First-principles data

(111)-oriented Rh surface [Fm$\bar{3}$m] / r2SCAN / E$_{surf}$: 2.3 J/m2
W2SiO6 [P21/c] / r²SCAN+U / E$_{f}$: -2.3 eV/atom
Cu6Sn5 [C2/c], (510) surface, ending in CuSn3 over 2 Sn / r2SCAN / E$_{surf}$: 0.9 J/m2
MoTe$_{2}$ (0001) (P6$_{3}$/mmc) covered by TiS$_{3}$ (10$\bar{1}$) (P2$_{1}$/m) / r²SCAN+rVV10 / work of separation: 0.356 J/m2 / d$_{min}$ (film–substrate): 3.46 angstrom / potential step due to the interface dipole: 0.194 eV
CuNi$_{2}$Si [I4/mmm] / HSE06 / V/N: 11 Å³/atom
ScTa2Ru5B2 [Cmmm] / r2SCAN / σ$_{abs}$/V for a small spherical nanoparticle in water at λ = 400–700 nm: 6.6 μm²/μm³ / σ$_{abs}$/V for a small spherical nanoparticle in water at λ = 700–1350 nm: 2.2 μm²/μm³
VMoB [Pnma] / r2SCAN / reflectance at 450 nm: 51 % / reflectance at 550 nm: 55 % / reflectance at 633 nm: 57 % / reflectance at 650 nm: 57 %
Pb2InNpCl8 [P2/m] / r²SCAN+U / magnetization M: 0.3 μ_B/atom
VY$_{2}$O$_{5}$ [C2/c] / r²SCAN+U, with HSE06's ε∞ / highest Γ-point phonon frequency including LO–TO splitting: 880 1/cm / greatest of the three principal refractive indices: 2.00
C$_{14}$H$_{8}$ClCuN$_{5}$O$_{4}$ [Cc] / r²SCAN+rVV10 / 3d orbital population per Cu atom (occupied states): 9.2 / occupied Cu 3d band centre relative to the VBM: -2.00 eV / 2p orbital population per C atom (occupied states): 2.7 / occupied C 2p band centre relative to the VBM: -4.83 eV / 2p orbital population per O atom (occupied states): 4.7 / occupied O 2p band centre relative to the VBM: -3.07 eV
IrMnBa$_{2}$O$_{6}$ [Fm$\bar{3}$m], at 300 K / r²SCAN+U / lattice thermal conductivity (k$_{L}$): 3.1 W m-1 K-1 / lattice thermal conductivity without isotope scattering: 3.1 W m-1 K-1 / phonon thermal conductivity κ$_{ph}$ in grains of size 100 nm: 2.6 W m-1 K-1 / lattice contribution to the thermal diffusivity: 1.2 mm²/s / volumetric specific heat at constant volume: 2.57 MJ/(m³ K) / heat-capacity-weighted relative anharmonic linewidth (% of phonon frequency): 4.3
PbBr$_{2}$ (100) (Pnma) covered by RuSi (100) (P2$_{1}$3) / r²SCAN+rVV10 / work of separation: 0.76 J/m2 / d$_{min}$ (film–substrate): 2.60 angstrom / potential step due to the interface dipole: -0.28 eV
WTa$_{2}$Sc$_{3}$C$_{6}$ [C2/m] / r2SCAN / N_3d(E$_{F}$) of Sc in states/(eV·Sc atom): 0.14 / N_5d(E$_{F}$) of Ta in states/(eV·Ta atom): 0.21 / N_5d(E$_{F}$) of W in states/(eV·W atom): 0.41 / N_2p(E$_{F}$) of C in states/(eV·C atom): 0.15
FeMoV$_{6}$ [Pm$\bar{3}$] / RPA@r²SCAN / E$_{f}$: 0.0 eV/atom
Mn$_{3}$HgCl$_{8}$ [R$\bar{3}$m] / r²SCAN+U+rVV10 / average volume of mercury atoms by Bader partitioning: 19.2 Å³ / average volume of manganese atoms by Bader partitioning: 11.4 Å³ / average volume of chlorine atoms by Bader partitioning: 28.5 Å³
InSc$_{2}$ [P6$_{3}$/mmc] / r2SCAN / ρ: 4.92 g/cm3 / energy relative to competing phases: -31 meV/atom / atomisation energy per atom: 3.96 eV/atom / Fermi-level density of states: 0.88 per eV per atom